Calculations on C<sub>10</sub>H<sub>12</sub>Cl<sub>2</sub>CuO<sub>6</sub> (C2/c, no. 15) with HSE06 yield a calculated energy band gap of 2.08 eV.

Calculations on Nd<sub>2</sub>O<sub>2</sub>Se (01-11) (P-3m1, no. 164) with r²SCAN (remark: 4f levels left out) yield a surface IP of 4.85 eV.

With r²SCAN, we obtain for Sc4ZnAl3 (R-3m) a real permittivity ε′ at 633 nm of -0.70 and an ε<sub>2</sub> at 633 nm of 29.

Calculations on Al<sub>4</sub>Zr<sub>3</sub>C<sub>6</sub> (R-3m, no. 166) (for T = 600 K) with r²SCAN yield a force from third-order IFCs as % of that from second-order IFCs at classical thermal displacements of 17, a 100 × τ<sub>4ph</sub>⁻¹/τ<sub>total</sub>⁻¹ for heat-carrying modes of 7 and an off-diagonal contribution to lattice thermal conductivity in percent of 4.

With HSEsol, we obtain for Ba2Sb2Te5 (P212121) a calculated minimum direct band gap of 1.31 eV, a calculated E<sub>g</sub> (with SOC) of 0.88 eV, a density of 6.03 g/cc and a decomposition energy (negative if stable) of 17 meV atom⁻¹.

With r2SCAN+U, we obtain for CeNa<sub>2</sub>RbCl<sub>6</sub> (R3, no. 146) a VBM offset between the two spin channels of 2.04 eV and an E<sub>CBM</sub>(opposite spin) − E<sub>CBM</sub> of 0.84 eV.

Calculations on SrTl<sub>2</sub>O<sub>4</sub> (Pnma, no. 62) with r2SCAN+rVV10 yield a total magnetic moment per atom of 0.00 Bohr magnetons per atom.

Calculations on Ba3MgPtO6 (R-3c) with GW (G0W0@r2SCAN) yield a calculated minimum direct band gap of 4.83 eV, a renormalisation factor Z at the valence-band maximum of 0.76, a quasiparticle renormalization factor Z at the CBM of 0.80, a calculated E<sub>g</sub> (with SOC) of 4.68 eV and a calculated minimum vertical band gap in the presence of SOC of 4.75 eV.